Computed values

Formula; Space group; Theory; Remark; Highest zone-center phonon frequency [cm⁻¹]
Rb2CdO2; I4/mmm; PBEsol; without LO-TO splitting; 630